Simulation summary

According to DFT (r2SCAN), monoclinic IrZn₈Ga₂ (C2/m) has a cell volume (22 atoms) of 335.7 Å³. According to DFT (PBEsol), monoclinic Ag₂GeS₃ (Cc) has a unit cell volume (24 atoms) of 516.1 Å³.